DFT results

When Cs$_2$Be$_2$PtSe$_4$ in Cmc2$_1$, #36 is calculated with HSE06, the calculated band gap is 2.5 eV.
When Al$_2$AsSb in P$\bar{4}$m2, #115 (-1.2% uniaxial strain along [001]) is calculated with LDA, the energy difference ΔE with respect to the unstrained lattice is 0.717 meV atom⁻¹ and the longitudinal stress in uniaxial tension (+) or compression (−) is -0.744 GPa.
We ran rVV10 on SnCl2 in P-3m1 and found that its Hill-averaged shear modulus G$_H$ is 8.24 GPa, its modulus of elasticity (Hill average) is 21.71 GPa and its ν (Hill average) is 0.318.
We ran r²SCAN on paramontroseite vanadium dioxide in Pnma, #62 and found that its density ρ is 4.36 g cm⁻³, its E$_{hull}$ (compound itself excluded from the hull) is 68 meV atom⁻¹, its energy of cohesion is 6.02 eV per atom and its Fermi-level density of states is 0.41 per eV per atom. As measured, VO2 (Pnma) has a density of 4 g/cm³ (paramontroseite, orthorhombic). As measured, VO2 (P21/c) has a cohesive energy of 5.96 eV per atom (heats of formation).